First-principles data

We ran HSE06 hybrid DFT on InAl3P2AsSb in No. 1 and found that its conventional cell volume is 194.1 Å³ and its number of formula units Z is 1.

We ran DFT-LDA on Zn2RbAsSe in No. 119 and found that its unit cell volume is 269.5 Å³, its number of atoms in the cell is 10 and its volume per atom is 26.95 Å³.

We ran r2SCAN meta-GGA on TiSr2GeO6 in No. 123 and found that its cell volume V is 114.5 Å³ and its number of formula units Z is 1.

When GeTe in No. 62 is calculated with rVV10, the unit cell volume (Z = 4) is 233.0 Å³.

We ran r²SCAN+rVV10 on InTiPd2 in No. 225 and found that its cell volume (16 atoms) is 259.2 Å³.

We ran r2SCAN meta-GGA on SnZr6C in No. 148 and found that its conventional cell volume (hexagonal axes) is 504.5 Å³ and its number of atoms in the cell is 24.

When Zn4SSe2Te in No. 121 is calculated with SCAN+rVV10, the unit cell volume is 364.5 Å³, the number of formula units Z is 2 and the volume per atom is 22.78 Å³.

We ran DFT (PBEsol) on SiGe in No. 194 and found that its unit-cell volume is 171.2 Å³ and its number of formula units Z is 4.